Computed values

Crystal  Symmetry  Case  Functional  Remark  Result
Y3ScO6  R-3, rhombohedral  holes  r²SCAN with spin–orbit coupling  The holes are so heavy that they may hop rather than move in bands, which the calculation assumes  thermoelectric power (TEP) at 600 K with doping of 1e+18 per cubic centimetre 846 uV/K; thermoelectric power (TEP) at 600 K with doping of 1e+19 per cubic centimetre 647 uV/K; thermoelectric power (TEP) at 600 K with doping of 1e+20 per cubic centimetre 449 uV/K; thermoelectric power (TEP) at 600 K with doping of 1e+21 per cubic centimetre 252 uV/K
BaIn2O4  Pnma, orthorhombic  n-type carriers  HSE06 with spin–orbit coupling  -  thermoelectric power (TEP) at 600 K with doping of 1e+18 per cubic centimetre -419 uV/K; thermoelectric power (TEP) at 600 K with doping of 1e+19 per cubic centimetre -228 uV/K; thermoelectric power (TEP) at 600 K with doping of 1e+20 per cubic centimetre -81 uV/K
Y2SnF8  C2/m, monoclinic  n-type carriers  HSE06 with spin–orbit coupling  -  thermoelectric power (TEP) at 600 K with doping of 1e+18 per cubic centimetre -638 uV/K; thermoelectric power (TEP) at 600 K with doping of 1e+19 per cubic centimetre -441 uV/K; thermoelectric power (TEP) at 600 K with doping of 1e+20 per cubic centimetre -251 uV/K; thermoelectric power (TEP) at 600 K with doping of 1e+21 per cubic centimetre -118 uV/K
Ba3Cd2Sb4  C2/m, monoclinic  n-type carriers  HSE06 with spin–orbit coupling  -  thermoelectric power (TEP) at 600 K with doping of 1e+18 per cubic centimetre -15 uV/K; thermoelectric power (TEP) at 600 K with doping of 1e+19 per cubic centimetre -19 uV/K; thermoelectric power (TEP) at 600 K with doping of 1e+20 per cubic centimetre -48 uV/K; thermoelectric power (TEP) at 600 K with doping of 1e+21 per cubic centimetre -18 uV/K
zinc peroxide (ZnO2)  Pa-3, cubic  holes  r²SCAN with spin–orbit coupling  -  thermoelectric power (TEP) at 600 K with doping of 1e+18 per cubic centimetre 724 uV/K; thermoelectric power (TEP) at 600 K with doping of 1e+19 per cubic centimetre 526 uV/K; thermoelectric power (TEP) at 600 K with doping of 1e+20 per cubic centimetre 330 uV/K; thermoelectric power (TEP) at 600 K with doping of 1e+21 per cubic centimetre 154 uV/K
Si2BAs  I-42d, tetragonal  holes  HSE06 with spin–orbit coupling  -  thermoelectric power (TEP) at 600 K with doping of 1e+18 per cubic centimetre 543 uV/K; thermoelectric power (TEP) at 600 K with doping of 1e+19 per cubic centimetre 382 uV/K; thermoelectric power (TEP) at 600 K with doping of 1e+20 per cubic centimetre 206 uV/K; thermoelectric power (TEP) at 600 K with doping of 1e+21 per cubic centimetre 78 uV/K
Sr7W4O19  C2/m, monoclinic  holes  r²SCAN with spin–orbit coupling  The holes are so heavy that they may hop rather than move in bands, which the calculation assumes  thermoelectric power (TEP) at 600 K with doping of 1e+18 per cubic centimetre 830 uV/K; thermoelectric power (TEP) at 600 K with doping of 1e+19 per cubic centimetre 632 uV/K; thermoelectric power (TEP) at 600 K with doping of 1e+20 per cubic centimetre 434 uV/K; thermoelectric power (TEP) at 600 K with doping of 1e+21 per cubic centimetre 235 uV/K
Zn2Sn2As3P  C2  holes  r²SCAN with spin–orbit coupling  The undoped crystal's own electrons and holes change the coefficient by 10 μV/K or more up to 10¹⁸ per cm³ at 600 K and up to 10¹⁹ at 900 K, and the second set's often at heavier doping and lower temperature too. Those values hang on the gap, and on giving electrons and holes the same relaxation time. r2SCAN usually makes a gap too narrow. HSE06 gives these bands a gap of 0.95 eV  thermoelectric power (TEP) at 600 K with doping of 1e+18 per cubic centimetre 545 uV/K; thermoelectric power (TEP) at 600 K with doping of 1e+19 per cubic centimetre 361 uV/K; thermoelectric power (TEP) at 600 K with doping of 1e+20 per cubic centimetre 190 uV/K; thermoelectric power (TEP) at 600 K with doping of 1e+21 per cubic centimetre 76 uV/K
CuInZrS3  Cmcm, orthorhombic  n-type carriers  HSE06 with spin–orbit coupling  -  thermoelectric power (TEP) at 600 K with doping of 1e+18 per cubic centimetre -679 uV/K; thermoelectric power (TEP) at 600 K with doping of 1e+19 per cubic centimetre -481 uV/K; thermoelectric power (TEP) at 600 K with doping of 1e+20 per cubic centimetre -285 uV/K; thermoelectric power (TEP) at 600 K with doping of 1e+21 per cubic centimetre -102 uV/K
Ag2Ti4O9  C2/m, monoclinic  holes  r²SCAN with spin–orbit coupling  -  thermoelectric power (TEP) at 600 K with doping of 1e+18 per cubic centimetre 742 uV/K; thermoelectric power (TEP) at 600 K with doping of 1e+19 per cubic centimetre 544 uV/K; thermoelectric power (TEP) at 600 K with doping of 1e+20 per cubic centimetre 345 uV/K; thermoelectric power (TEP) at 600 K with doping of 1e+21 per cubic centimetre 139 uV/K
NbOI2  C2  holes  r²SCAN with spin–orbit coupling  The undoped crystal's own electrons and holes change the coefficient by 10 μV/K or more up to 10¹⁹ per cm³ at 900 K, and the second set's often at heavier doping and lower temperature too. Those values, of which some even have their sign reversed, hang on the gap, and on giving electrons and holes the same relaxation time. r2SCAN usually makes a gap too narrow. HSE06 gives these bands a gap of 1.61 eV  thermoelectric power (TEP) at 600 K with doping of 1e+18 per cubic centimetre 738 uV/K; thermoelectric power (TEP) at 600 K with doping of 1e+19 per cubic centimetre 542 uV/K; thermoelectric power (TEP) at 600 K with doping of 1e+20 per cubic centimetre 344 uV/K; thermoelectric power (TEP) at 600 K with doping of 1e+21 per cubic centimetre 150 uV/K
CaZnGe  P6_3/mmc, hexagonal  holes  r²SCAN with spin–orbit coupling  The undoped crystal's own electrons and holes change the coefficient by 10 μV/K or more up to 10²⁰ per cm³ at 300 K, up to 10²⁰ at 600 K and up to 10²⁰ at 900 K, and the second set's often at heavier doping and lower temperature too. Those values, of which some even have their sign reversed, hang on the overlap, and on giving electrons and holes the same relaxation time. r2SCAN can close a real gap. HSE06 gives these bands no gap  thermoelectric power (TEP) at 600 K with doping of 1e+18 per cubic centimetre -28 uV/K; thermoelectric power (TEP) at 600 K with doping of 1e+19 per cubic centimetre -26 uV/K; thermoelectric power (TEP) at 600 K with doping of 1e+21 per cubic centimetre 26 uV/K
2H-molybdenum diselenide  -  n-type carriers  r²SCAN with spin–orbit coupling  The undoped crystal's own electrons and holes change the coefficient by 10 μV/K or more up to 10¹⁸ per cm³ at 900 K, and the second set's often at heavier doping and lower temperature too. Those values hang on the gap, and on giving electrons and holes the same relaxation time. r2SCAN usually makes a gap too narrow. HSE06 gives these bands a gap of 1.46 eV  thermoelectric power (TEP) at 600 K with doping of 1e+18 per cubic centimetre -736 uV/K; thermoelectric power (TEP) at 600 K with doping of 1e+19 per cubic centimetre -538 uV/K; thermoelectric power (TEP) at 600 K with doping of 1e+20 per cubic centimetre -342 uV/K; thermoelectric power (TEP) at 600 K with doping of 1e+21 per cubic centimetre -159 uV/K
Sr2SnTe2S2  P2_1/m, monoclinic  holes  HSE06 with spin–orbit coupling  -  thermoelectric power (TEP) at 600 K with doping of 1e+18 per cubic centimetre 502 uV/K; thermoelectric power (TEP) at 600 K with doping of 1e+19 per cubic centimetre 308 uV/K; thermoelectric power (TEP) at 600 K with doping of 1e+20 per cubic centimetre 138 uV/K; thermoelectric power (TEP) at 600 K with doping of 1e+21 per cubic centimetre 32 uV/K
Ag2In2SiSe6  Cc  holes  r²SCAN with spin–orbit coupling  The undoped crystal's own electrons and holes change the coefficient by 10 μV/K or more up to 10¹⁸ per cm³ at 900 K, and the second set's often at heavier doping and lower temperature too. Those values hang on the gap, and on giving electrons and holes the same relaxation time. r2SCAN usually makes a gap too narrow. HSE06 gives these bands a gap of 1.41 eV  thermoelectric power (TEP) at 600 K with doping of 1e+18 per cubic centimetre 641 uV/K; thermoelectric power (TEP) at 600 K with doping of 1e+19 per cubic centimetre 445 uV/K; thermoelectric power (TEP) at 600 K with doping of 1e+20 per cubic centimetre 258 uV/K; thermoelectric power (TEP) at 600 K with doping of 1e+21 per cubic centimetre 117 uV/K
Ba2Zn2Bi2O  P6_3/mmc, hexagonal  holes  r²SCAN with spin–orbit coupling  The undoped crystal's own electrons and holes change the coefficient by 10 μV/K or more up to 10¹⁸ per cm³ at 300 K, up to 10¹⁹ at 600 K and up to 10²⁰ at 900 K, and the second set's often at heavier doping and lower temperature too. Those values, of which some even have their sign reversed, hang on the gap, and on giving electrons and holes the same relaxation time. r2SCAN can close a real gap  thermoelectric power (TEP) at 600 K with doping of 1e+19 per cubic centimetre 123 uV/K; thermoelectric power (TEP) at 600 K with doping of 1e+20 per cubic centimetre 94 uV/K
ordered SrSe0.25S0.75  P4/mmm, tetragonal  holes  r²SCAN with spin–orbit coupling  -  thermoelectric power (TEP) at 600 K with doping of 1e+18 per cubic centimetre 592 uV/K; thermoelectric power (TEP) at 600 K with doping of 1e+19 per cubic centimetre 395 uV/K; thermoelectric power (TEP) at 600 K with doping of 1e+20 per cubic centimetre 210 uV/K; thermoelectric power (TEP) at 600 K with doping of 1e+21 per cubic centimetre 89 uV/K
Rb2Te5  C2/m, monoclinic  holes  HSE06 with spin–orbit coupling  -  thermoelectric power (TEP) at 600 K with doping of 1e+18 per cubic centimetre 490 uV/K; thermoelectric power (TEP) at 600 K with doping of 1e+19 per cubic centimetre 301 uV/K; thermoelectric power (TEP) at 600 K with doping of 1e+20 per cubic centimetre 157 uV/K; thermoelectric power (TEP) at 600 K with doping of 1e+21 per cubic centimetre 91 uV/K
BaP3  P2_1/c, monoclinic  holes  r²SCAN with spin–orbit coupling  -  thermoelectric power (TEP) at 600 K with doping of 1e+18 per cubic centimetre 727 uV/K; thermoelectric power (TEP) at 600 K with doping of 1e+19 per cubic centimetre 529 uV/K; thermoelectric power (TEP) at 600 K with doping of 1e+20 per cubic centimetre 332 uV/K; thermoelectric power (TEP) at 600 K with doping of 1e+21 per cubic centimetre 141 uV/K
Na2PdH2  I4/mmm, tetragonal  holes  HSE06 with spin–orbit coupling  -  thermoelectric power (TEP) at 600 K with doping of 1e+18 per cubic centimetre -50 uV/K; thermoelectric power (TEP) at 600 K with doping of 1e+19 per cubic centimetre -49 uV/K; thermoelectric power (TEP) at 600 K with doping of 1e+20 per cubic centimetre -42 uV/K; thermoelectric power (TEP) at 600 K with doping of 1e+21 per cubic centimetre 26 uV/K
AgAuIn2O4  P-6m2, hexagonal  n-type carriers  r²SCAN with spin–orbit coupling  The undoped crystal's own electrons and holes change the coefficient by 10 μV/K or more up to 10²⁰ per cm³ at 300 K, up to 10²⁰ at 600 K and up to 10²⁰ at 900 K, and the second set's often at heavier doping and lower temperature too. Those values, of which some even have their sign reversed, hang on the overlap, and on giving electrons and holes the same relaxation time. r2SCAN can close a real gap. HSE06 gives these bands a gap of 0.59 eV  thermoelectric power (TEP) at 600 K with doping of 1e+18 per cubic centimetre 35 uV/K; thermoelectric power (TEP) at 600 K with doping of 1e+19 per cubic centimetre 30 uV/K; thermoelectric power (TEP) at 600 K with doping of 1e+20 per cubic centimetre -18 uV/K
CaPdSeO6  P312, trigonal  n-type carriers  r²SCAN with spin–orbit coupling  -  thermoelectric power (TEP) at 600 K with doping of 1e+18 per cubic centimetre -802 uV/K; thermoelectric power (TEP) at 600 K with doping of 1e+19 per cubic centimetre -603 uV/K; thermoelectric power (TEP) at 600 K with doping of 1e+20 per cubic centimetre -405 uV/K; thermoelectric power (TEP) at 600 K with doping of 1e+21 per cubic centimetre -210 uV/K
CdAl4As4Se  R3m  holes  HSE06 with spin–orbit coupling  -  thermoelectric power (TEP) at 600 K with doping of 1e+18 per cubic centimetre 577 uV/K; thermoelectric power (TEP) at 600 K with doping of 1e+19 per cubic centimetre 381 uV/K; thermoelectric power (TEP) at 600 K with doping of 1e+20 per cubic centimetre 206 uV/K; thermoelectric power (TEP) at 600 K with doping of 1e+21 per cubic centimetre 92 uV/K
Bi3AsS6  P2_1/m, monoclinic  holes  HSE06 with spin–orbit coupling  -  thermoelectric power (TEP) at 600 K with doping of 1e+18 per cubic centimetre 682 uV/K; thermoelectric power (TEP) at 600 K with doping of 1e+19 per cubic centimetre 486 uV/K; thermoelectric power (TEP) at 600 K with doping of 1e+20 per cubic centimetre 288 uV/K; thermoelectric power (TEP) at 600 K with doping of 1e+21 per cubic centimetre 98 uV/K